Task: estimate the r2SCAN+rVV10 result for monoclinic NiP2S6 (C2) (remark: without LO-TO splitting).
Answer: highest zone-center phonon 584 cm⁻¹